With r2SCAN+rVV10 with HSE06 band edges, we obtain for a sulfur monovacancy (VS) in SbPS4 (antimony thiophosphate) (#2) (Wyckoff site 2i, x = 0.2, y = 0.87, z = 0.75) (remark: further charges may be stable) a PL band width W(300 K) for electron capture by the +2 state of 0.51 eV.

With r2SCAN+rVV10, we obtain for Ti3Zn2Ga (Cmmm) a rigidity modulus of 68 GPa and a tensile modulus of 171 GPa.

Calculations on ZrNbAl (#10) with r²SCAN yield an atomic volume of 18.6 Å3/atom.

With HSE, we obtain for a chromium dopant on an antimony site (CrSb) in Ag3SbSe4 (#31) a (0/-1) thermodynamic transition level above the valence band edge of 0.32 eV and a (0/-1) thermodynamic transition level below the conduction band edge of 0.56 eV.